MnTa2Se4 (C2/m), at 300 K; r²SCAN (remark: metallic, and in good metals electrons carry most of the heat; the lattice part leaves out scattering by electrons, so may be too high); lattice thermal conductivity along the a axis within a single 100 nm grain 1.4 W/mK; b-axis κ$_{ph}$ within one 100 nm crystallite 3.3 W/mK; c-axis lattice thermal conductivity of a single 100 nm grain 2.4 W/mK
tetragonal Ca$_{4}$SiP$_{4}$ (No. 137); r²SCAN; E above hull 29 meV per atom; energy of cohesion 4.15 eV/atom; density 2.49 g/cc
Pnnm FeP2(010) on Pnma LaRhO3(110); r2SCAN+rVV10 with HSE06 band edges; VBO (FeP$_{2}$ − LaRhO$_{3}$) -0.204 eV; CBO (FeP$_{2}$ − LaRhO$_{3}$) -0.736 eV
monoclinic HgZn$_{3}$S$_{2}$Se$_{2}$ (No. 6), ε_[100] = +2%, uniaxial; GGA-PBEsol; atomic volume 22.4 Å3/atom
trigonal NaBaAgH$_{4}$ (No. 156); r2SCAN shifted to the HSE06 gap; E$_{onset}$ (direct absorption, α = 1/μm) 3.65 eV; calculated absorption edge offset above E$_{g}$ 0.37 eV; E$_{onset}$ (direct absorption, α = 10/μm) 3.67 eV; α at 589 nm (direct transitions only) 0.00 per μm; η$_{max}$ of an ideal 0.5 μm thick solar cell (direct transitions only) 0.6 %
Ca2MgO3 (P-3m1); r²SCAN; elastic constant C$_{11}$ 230 GPa; elastic constant C$_{12}$ 82.1 GPa; elastic constant C$_{13}$ 67.5 GPa; elastic constant C$_{33}$ 263 GPa; elastic constant C$_{44}$ 89.1 GPa; elastic constant C$_{14}$ -10.9 GPa
Ba2PtZn (R3m); r²SCAN; atomic volume 37.8 Å3/atom
hexagonal YMgPd (No. 189); r²SCAN; Y 4d partial density of states at the Fermi level per eV per Y atom 1.41; Pd 4d partial density of states at the Fermi level per eV per Pd atom 0.15